Calculated properties

r²SCAN+U gives FOV [I4/m, #87] a unit-cell volume of 324.5 Å³ and a number of atoms in the cell of 24. DFT (r2SCAN) predicts that Cr$_{2}$FeN [Cmcm, #63] has a unit-cell volume (Z = 4) of 172.8 Å³ and a volume per atom of 10.80 Å³. vdW-DF3-opt1 predicts that Cd$_{2}$HgS$_{3}$ [P3m1, #156] has a unit-cell volume (Z = 1) of 151.5 Å³ and a volume per atom of 25.24 Å³. DFT (r2SCAN) predicts that Li$_{3}$PSe$_{4}$ [I$\bar{4}$2m, #121] has a unit-cell volume (16 atoms) of 366.9 Å³.